With r²SCAN, we obtain for La2Rh3AgSb4 (P-4m2) a real part of the dielectric constant at a wavelength of 633 nm of 3.8 and an imaginary permittivity ε″ at 633 nm of 12.

With r²SCAN, we obtain for Al₂IrLi (Fm-3m) a real part of the dielectric constant at a wavelength of 633 nm of -7.4 and an imaginary permittivity ε″ at 633 nm of 4.0.

With r²SCAN, we obtain for RhRu₅Ta₄ (C2/m) a real part of the dielectric constant at a wavelength of 633 nm of 19 and an imaginary permittivity ε″ at 633 nm of 31.

With r²SCAN, we obtain for ThCr2Si2-type PrCo2Si2 (I4/mmm) a real part of the dielectric constant at a wavelength of 633 nm of 2.1 and an imaginary permittivity ε″ at 633 nm of 12.

With r²SCAN, we obtain for Mo₄W₃ (I4/mmm) a real part of the dielectric constant at a wavelength of 633 nm of 4.1 and an imaginary permittivity ε″ at 633 nm of 30.

Calculations on IrLaNi₂ (R3m) with r²SCAN yield a real part of the dielectric constant at a wavelength of 633 nm of -1.8 and an imaginary permittivity ε″ at 633 nm of 20.

With r²SCAN, we obtain for Pt₂RhRu (I-4m2) a real part of the dielectric constant at a wavelength of 633 nm of -30 and an imaginary permittivity ε″ at 633 nm of 33.

With r²SCAN, we obtain for BaZn₅ (P6/mmm) a real part of the dielectric constant at a wavelength of 633 nm of -5.3 and an imaginary permittivity ε″ at 633 nm of 28.

Calculations on Ge₃InPt₄Sr₂ (P-4m2) with r²SCAN yield a real part of the dielectric constant at a wavelength of 633 nm of -8.1 and an imaginary permittivity ε″ at 633 nm of 16.

Calculations on Ag₂Ba₃Zn₉ (Immm) with r²SCAN yield a real part of the dielectric constant at a wavelength of 633 nm of -4.9 and an imaginary permittivity ε″ at 633 nm of 14.

With r²SCAN, we obtain for BBaPt₄ (P6/mmm) a real part of the dielectric constant at a wavelength of 633 nm of 0.97 and an imaginary permittivity ε″ at 633 nm of 20.

With r²SCAN, we obtain for Ag₃Zn₄ (P6₃/m) a real part of the dielectric constant at a wavelength of 633 nm of -17 and an imaginary permittivity ε″ at 633 nm of 7.8.